First-principles data

PBEsol run on trigonal Co4Cu5Ni (P3m1) (remark: another spin order may be lower) finished: total magnetic moment = 6.95 μB per formula unit
LDA run on orthorhombic CoFe (Cmmm) finished: net moment = 4.14 μB/formula unit
r2SCAN run on cubic Hg2MgMn (Fm-3m) finished: magnetic moment per formula unit = 4.1 μB
r2SCAN+U run on orthorhombic CrCsO2 (Pna2_1) finished: total magnetic moment = 3.0 μB/formula unit
r2SCAN+U run on orthorhombic Fe2K2O12S3 (P2_12_12_1) finished: magnetic moment per formula unit = 0.00 μB
r2SCAN run on tetragonal CuP5SiZn (I-4) finished: total magnetic moment per formula unit = 0.00 μB
r2SCAN run on tetragonal AgIn3Sc12 (P4/mmm) finished: magnetic moment = 6.06 μB/formula unit
r2SCAN run on Li3OBr (Cmcm) finished: total magnetic moment = 0.00 μB/formula unit
HSE06 run on orthorhombic BrMnO (Pmmn) finished: net moment per formula unit = 4.00 μB
OFR2 run on tetragonal Cr2IrRhZr4 (P4/mmm) (remark: another spin order may be lower) finished: total spin moment = 1.74 μB/formula unit
r2SCAN+rVV10 run on orthorhombic Hg2O (C222_1) finished: net magnetic moment = 0.00 μB/formula unit
PBE run on hexagonal Os3ReY2 (P6_3/mmc) finished: net moment per formula unit = 0.00 μB
r2SCAN run on rhombohedral As2UY (R-3m) finished: net moment per formula unit = 0.00 μB
r2SCAN+rVV10 run on triclinic C9H18Cu2N7 (P-1) finished: net magnetic moment per formula unit = 1.00 μB
PBEsol run on RhCo3 (Pm-3m) finished: net moment = 5.94 μB/formula unit
PW91 run on L12 FeNi3 (Pm-3m) finished: net magnetic moment = 4.77 μB/formula unit
r2SCAN+rVV10 run on cubic BiBr6Cs2Na (Fm-3m) finished: net moment per formula unit = 0.00 μB
WC run on cubic FeO6Sr2Y (Fm-3m) (remark: not the ground state) finished: magnetic moment = 3.0 μB per formula unit
LDA run on W4ReS9Te (Cm) finished: net magnetic moment = 0.01 μB per formula unit
r2SCAN run on SrN4 (Pnma) finished: total spin moment = 0.00 μB per formula unit
r2SCAN run on monoclinic AgCoCu (C2/m) (remark: another spin order may be lower) finished: total magnetic moment = 1.83 μB per formula unit
vdW-DF-cx run on monoclinic PtS2Se2V (Pm) (remark: another spin order may be lower) finished: net moment = 0.97 μB/formula unit
PBEsol run on Ni3Cu3InSn (Pmm2) finished: net moment per formula unit = 0.23 μB
r2SCAN run on tetragonal HgSe4SnTl2 (I-42m) finished: total spin moment = 0.00 μB per formula unit